{"compound": "orthorhombic YLaSe₃", "space_group": "Pnma, orthorhombic", "system": "(100) surface plane, Se-terminated, with Se and La beneath, from the bulk band edges", "method": "hybrid DFT (HSE06)", "surface ionization energy [eV]": 6.3}
{"compound": "tetragonal ZnVY₂N", "space_group": "P4/mmm, tetragonal", "method": "DFT (r2SCAN)", "remark": "metallic, and in good metals electrons carry most of the heat", "bulk over shear modulus": 1.50, "longitudinal sound speed [km/s]": 5.96, "transverse sound speed [km/s]": 3.55, "mean sound speed [km/s]": 3.93, "Debye temperature [K]": 441, "minimum lattice thermal conductivity [W/(m K)]": 1.0}
{"compound": "orthorhombic C₅H₇N₃", "space_group": "P2₁2₁2₁, orthorhombic", "method": "r2SCAN+rVV10", "mean Bader basin volume (C) [Å³]": 9.3, "mean Bader basin volume (H) [Å³]": 4.3, "mean Bader basin volume (N) [Å³]": 15.4}
{"compound": "orthorhombic Sc₂SeS₂", "space_group": "Immm, orthorhombic", "system": "at 300 K", "method": "DFT (r2SCAN)", "median free path (heat carriers) [nm]": 39, "median speed (heat carriers) [km/s]": 2.9, "median lifetime (heat carriers) [ps]": 14}